## monoclinic Al2S3 in Cc, No. 9
DFT (PBEsol) results
volume of the unit cell (Z = 4): 425.6 Å³
volume per atom: 21.28 Å³

## tetragonal WRu8 in I4/mmm, No. 139
DFT (PBEsol) results
unit cell volume: 245.5 Å³
number of atoms in the cell: 18
volume per atom: 13.64 Å³

## tetragonal MgZn2O3 in I4/mmm, No. 139
DFT (PBEsol) results
volume of the conventional unit cell: 115.6 Å³
number of formula units Z: 2
volume per atom: 9.631 Å³

## pilsenite (Bi4Te3) in R-3m, No. 166
GFN1-xTB (tight binding) results
unit cell volume (hexagonal axes, 21 atoms): 659.9 Å³
volume per atom: 31.42 Å³

## IrCuAl4 in R-3m
MS0 results
volume of the unit cell (hexagonal axes, 18 atoms): 293.2 Å³
volume per atom: 16.29 Å³

## monoclinic Cu2HgSiSSe3 in Cm, No. 8
HSE06 hybrid DFT results
volume of the conventional unit cell (Z = 2): 350.9 Å³

## trigonal Ni5Cu4Ge2Sb in P3m1, No. 156
PET-OMat-S (machine-learned potential) results
volume of the conventional unit cell: 151.7 Å³
number of atoms in the cell: 12

## triclinic Mo3Se2S20 in P1, No. 1
r2SCAN+rVV10 results
unit cell volume (75 atoms): 1872 Å³